| Crystal | Space group | Theory | Remark | Formation energy referenced to the P-6m2 phases of NaBC and LiBC [meV atom⁻¹] |
|---|---|---|---|---|
| ordered Na0.25Li0.75BC | No. 187 | WC | doubtful: it includes the strain energy of another functional's geometry | 26.11 |